Simulation summary

1. scandium nickel antimonide (ScNi4Sb) (space group F-43m): DFT (r2SCAN) colour CIELAB (L*) 83, colour CIELAB (a*) -2, colour CIELAB (b*) -1, colour CIELAB (C*) 2
2. Y2CoIrB2N2 (space group P-4m2): DFT (r2SCAN) electrons per atom (filled shells, Y 4d) 1.6, band centre from the Fermi level (filled shells, Y 4d) -3.95 eV, electrons per atom (filled shells, Co 3d) 7.9, band centre from the Fermi level (filled shells, Co 3d) -1.70 eV, electrons per atom (filled shells, Ir 5d) 7.8, band centre from the Fermi level (filled shells, Ir 5d) -3.92 eV
3. iron ruthenium oxide (FeRuO4) (space group I4_1md): r2SCAN+U electron density of states mass 8.3 m_e, effective density of conduction states at 300 K 6e+20 per cm³, distance to the next conduction band of its spin 0.24 eV, hole mass 1.6 m_e, hole density of states mass 1.6 m_e, effective density of valence states at 300 K 5.1e+19 per cm³
4. BaPt2CuAgAu (space group Pma2), 2 + 2 superlattice: PET-OMAD-S (machine-learned potential) bulk modulus 108 GPa
5. CdSnAsP (space group Cc): r2SCAN+rVV10 electron density of states mass 0.042 m_e, effective density of conduction states at 300 K 2.2e+17 per cm³, distance to the next conduction band 1.11 eV, hole mass 0.32 m_e, hole density of states mass 0.39 m_e, effective density of valence states at 300 K 6.2e+18 per cm³
6. C16H10S2 (space group P-1): r2SCAN+rVV10 gap slope with pressure -73.0 meV/GPa, computed gap slope with log volume 0.79 eV, computed least direct gap slope with log volume 0.79 eV, hydrostatic bulk modulus 10.8 GPa
7. intermetallic Nb2CoRh (space group P4/mmm): DFT (r2SCAN) absorption of a small sphere in water (400 to 700 nm) 11 μm²/μm³, absorption of a small sphere in water (700 to 1350 nm) 4.0 μm²/μm³
8. Ti4Ta2Si3C3 (space group C2/c): DFT (r2SCAN) unscreened plasma energy of free electrons 4.96 eV, least unscreened plasma energy over polarisations 4.01 eV, lowest plasmon 20.92 eV, sunlight absorbed by an opaque piece 45 %, daylight through a 10 nm film 28 %, width of hyperbolic range 0.00 eV
9. TiSi(001) (Pnma)/MoO3(100) (Pnma): r2SCAN+rVV10 shortest distance across 1.85 Å, interface dipole -2.64 eV
10. thallium nickel molybdenum oxide (TlNiMo2O8) (space group P-3m1): r2SCAN+U hole mass (in the ab plane) 4.3 m_e, hole mass (along c) 1.7 m_e
11. TaMo3Se2S6 (space group Pmm2): r2SCAN+rVV10 (remark: metallic, and in good metals electrons carry most of the heat) bulk over shear modulus 1.58, longitudinal sound speed 4.18 km/s, transverse sound speed 2.45 km/s, mean sound speed 2.72 km/s, Debye temperature 303 K, minimum lattice thermal conductivity 0.71 W/(m K)
12. Ge4S7O (space group P1): DFT (r2SCAN) energy of formation -0.50 eV per atom
13. intermetallic La2ScZn (space group Imm2): DFT (r2SCAN) bulk modulus 40 GPa
14. YNiPdIn (space group F-43m): DFT (r2SCAN) reflectance (450 nm) 39 %, reflectance (550 nm) 62 %, reflectance (633 nm) 59 %, reflectance (650 nm) 58 %
15. ordered Cs0.5Rb0.5NaS (space group P4mm): DFT (PBEsol) (remark: without LO-TO splitting) top optical phonon 221 cm⁻¹
16. orthorhombic lithium orthothiostannate, electrons as charge carriers: HSE06+SOC Seebeck coefficient at 300 K (doping 1e+18 per cm³) -578 μV/K, Seebeck coefficient at 300 K (doping 1e+19 per cm³) -385 μV/K, Seebeck coefficient at 300 K (doping 1e+20 per cm³) -213 μV/K, Seebeck coefficient at 300 K (doping 1e+21 per cm³) -59 μV/K
17. VFeAu (space group I4mm): DFT (r2SCAN) magnetisation 0.19 T, spin polarisation at Fermi level -43 %
18. silver rhenium chloride (Ag6ReCl12) (space group R-3): hybrid DFT (HSE06) computed gap of one spin 2.22 eV
19. C8H6ClNO2 (space group P212121): hybrid DFT (HSE06) computed band gap 4.24 eV
20. intermetallic Y2CuZn (space group P4/mmm): DFT (r2SCAN) plasma frequency 4.13 eV, rms Fermi velocity 4.83 ×10⁵ m/s, resistivity times mean free path 14.5 ×10⁻¹⁶ Ω m², lowest plasma frequency 3.94 eV, highest plasma frequency 4.47 eV, resistivity times mean free path along best axis 12.1 ×10⁻¹⁶ Ω m²
21. zinc gallium bismuth oxide (Zn2GaBiO6) (space group R3): DFT (LDA) mean electron mass 0.16 electron masses
22. intermetallic RuGa3 (space group P4_2/mnm), at 600 K: DFT (r2SCAN) lattice thermal conductivity within one 100 nm grain (a) 2.2 W/(m K), lattice thermal conductivity within one 100 nm grain (b) 2.2 W/(m K), lattice thermal conductivity within one 100 nm grain (c) 2.0 W/(m K)
23. silver platinum selenide (AgPt2Se4) (space group P2/m): DFT (r2SCAN) electrons per atom (filled shells, Ag 4d) 9.8, band centre from the valence band top (filled shells, Ag 4d) -3.74 eV, electrons per atom (filled shells, Pt 5d) 8.5, band centre from the valence band top (filled shells, Pt 5d) -3.66 eV, electrons per atom (filled shells, Se 4p) 4.4, band centre from the valence band top (filled shells, Se 4p) -3.50 eV
24. CuScGeSe3 (space group Cmcm): DFT (r2SCAN) energy above hull 140 meV/atom, cohesive energy 4.06 eV/atom, density 5.28 g/cm³
25. ordered Cd0.375Zn0.625O (space group P3m1): HSE03 computed smallest direct gap 1.104 eV
26. BaNiCr2O8 (space group R-3): r2SCAN+U and HSE06 highest polar longitudinal frequency 990 cm-1
27. intermetallic Ba3Sn11 (space group Immm): DFT (r2SCAN) reflectance (450 nm) 64 %, reflectance (550 nm) 65 %, reflectance (633 nm) 65 %, reflectance (650 nm) 65 %
28. intermetallic HfMoNi6 (space group P-6m2): DFT (r2SCAN) shear modulus 90.9 GPa, Young's modulus 240 GPa, Poisson ratio 0.32, density 10.8 g/cm³, hydrostatic bulk modulus 225 GPa, universal anisotropy index 0.24
29. zinc-blende gallium(III) arsenide, Co_i, in the growth that favours it most: r2SCAN with HSE06 band edges (remark: further charges may be stable) formation energy with Fermi level in mid gap 1.93 eV
30. cobalt titanium silicide (Co2TiSi2) (space group I4/mmm), on the lattice of Co2HfSi2: DFT (r2SCAN) resistivity from phonons at 300 K (in the basal plane) 32.26 μΩ cm, resistivity from phonons at 300 K (along c) 13.67 μΩ cm, electron-phonon coupling constant λ 0.310, electrons' mean free path at 300 K 5.736 nm
31. cubic double perovskite Ba2ZnReO6: DFT (r2SCAN) shear modulus 54.5 GPa, Young's modulus 145 GPa, Poisson ratio 0.33, density 7.77 g/cm³, hydrostatic bulk modulus 145 GPa, universal anisotropy index 0.24
32. CaFe2O4-type BaDy2O4, at 300 K: DFT (r2SCAN) lattice thermal conductivity (a) 4.3 W/(m K), lattice thermal conductivity (b) 9.2 W/(m K), lattice thermal conductivity (c) 3.9 W/(m K)